CaSb3O4I3 [Cm] was studied in optB86b-vdW, where its magnetic moment equals 0.00 μB/formula unit.
B2 CsH was studied in HSE06, where its magnetic moment equals 0.00 μB/formula unit.
orthorhombic NiNaRbAs$_{2}$ [Cmcm] was studied in HSE06, where its magnetic moment equals 0.00 μB/formula unit.
hexagonal In$_{5}$IrLa$_{3}$ [P-62m] was studied in r²SCAN, where its magnetic moment equals 0.00 μB/formula unit.
orthorhombic Pb$_{3}$Cu$_{8}$EuSr$_{2}$ [Pnnm] was studied in PBE+U (remark: another spin order may be lower), where its magnetic moment equals 7.13 μB/formula unit.
tetragonal PtPdSi [I-4m2] was studied in r²SCAN, where its magnetic moment equals 0.00 μB/formula unit.
Within r²SCAN, V3Mn6AlSi2 [Immm] is found to have a magnetic moment of 13.79 μB/formula unit.
MgPtSn [F-43m] was studied in r²SCAN, where its magnetic moment equals 0.00 μB/formula unit.
Within r²SCAN, orthorhombic ZnCoGe [Cmce] is found to have a magnetic moment of 0.00 μB/formula unit.
monoclinic NiCo$_{5}$Ir [Cm] was studied in PBEsol (remark: another spin order may be lower), where its magnetic moment equals 8.94 μB/formula unit.
orthorhombic Ba$_{2}$AsF [Pbca] was studied in HSE06+D3, where its magnetic moment equals 0.00 μB/formula unit.
Within r²SCAN, Mg2PbN [P63/mmc] is found to have a magnetic moment of 0.00 μB/formula unit.
monoclinic FeCr$_{3}$As$_{4}$ [P2/m] was studied in revPBE, where its magnetic moment equals 8.24 μB/formula unit.
Within r²SCAN+rVV10, monoclinic B$_{2}$S$_{3}$ [P2$_{1}$/c] is found to have a magnetic moment of 0.00 μB/formula unit.
Within r²SCAN+U+rVV10, orthorhombic Mn$_{2}$Ba$_{2}$O$_{5}$ [Pbam] is found to have a magnetic moment of 0.00 μB/formula unit.
orthorhombic CoIr$_{6}$Ru$_{5}$ [Immm] was studied in vdW-DF2 (remark: other calculations of this phase find no net moment), where its magnetic moment equals 0.60 μB/formula unit.
CrMoF5 [P21/c] was studied in r²SCAN+U, where its magnetic moment equals 0.00 μB/formula unit.
ε-Co$_{3}$N was studied in PBEsol (remark: other calculations of this phase find no net moment), where its magnetic moment equals 2.53 μB/formula unit.
Within HSE12, orthorhombic U$_{3}$O$_{8}$ [Cmmm] (remark: other calculations of this phase find no net moment) is found to have a magnetic moment of 2.00 μB/formula unit.
Within r²SCAN, tetragonal IrFe$_{3}$ [P4/mmm] is found to have a magnetic moment of 9.54 μB/formula unit.
Within r²SCAN+rVV10, orthorhombic Fe$_{2}$Mg$_{2}$Se$_{5}$ [Pca2$_{1}$] is found to have a magnetic moment of 0.00 μB/formula unit.
benitoite-type TiBaGe$_{3}$O$_{9}$ was studied in r²SCAN+rVV10, where its magnetic moment equals 0.00 μB/formula unit.
Within r²SCAN, orthorhombic Mn$_{2}$HS [Cmcm] (remark: the magnetic order is undecided) is found to have a magnetic moment of 0.00 μB/formula unit.
KCuFe2Cl8 [P-3] was studied in r²SCAN+U+rVV10, where its magnetic moment equals 0.00 μB/formula unit.